Computed values

Within DFT-HSE06, Ag<sub>5</sub>Se<sub>2</sub>Cl (C2/m, No. 12) is found to have a shortest bond length from Ag to its first coordination sphere of 2.553 Å and a distance from silver to the furthest atom in its first coordination sphere of 3.543 Å.